r²SCAN+rVV10 run on Hf2Si3Bi2 (P-1) finished: unit cell volume = 1226 Å³, number of formula units Z = 8, volume per atom = 21.89 Å³
r²SCAN+rVV10+SOC run on trigonal C3Nb3TaW2 (#156) finished: unit cell volume = 120.3 Å³, number of atoms in the cell = 9, volume per atom = 13.36 Å³
vdW-DF-cx run on Ir2HgGa (Fm-3m) finished: unit cell volume = 250.8 Å³, number of formula units Z = 4
r²SCAN run on Ba5Ta2O10 (Ama2) finished: unit cell volume (68 atoms) = 1170 Å³, volume per atom = 17.20 Å³
r²SCAN+U run on monoclinic B4CeClH2O8 (#9) finished: unit cell volume = 688.6 Å³, number of formula units Z = 4, volume per atom = 10.76 Å³
r²SCAN run on orthorhombic As3Cs4Tl (#25) finished: unit cell volume (Z = 1) = 336.6 Å³
MACE-MPA-0 (machine-learned potential) run on tetragonal Ca2N5Zr2 (#123) finished: unit cell volume (Z = 1) = 139.3 Å³
GGA-PBE run on hexagonal GdHgPb (#194) finished: unit cell volume (Z = 2) = 165.1 Å³
r²SCAN run on tetragonal PdPt2Y (#123) finished: unit cell volume (4 atoms) = 68.76 Å³, volume per atom = 17.19 Å³
r²SCAN run on hexagonal rhodium monoboride (#187) finished: unit cell volume = 20.76 Å³, number of formula units Z = 1
r²SCAN50 run on rhombohedral GeSi3 (#160) finished: unit cell volume (hexagonal axes) = 241.7 Å³, number of formula units Z = 3, volume per atom = 20.14 Å³
r²SCAN run on monoclinic CoMn2Se4 (#12) finished: unit cell volume (Z = 2) = 264.0 Å³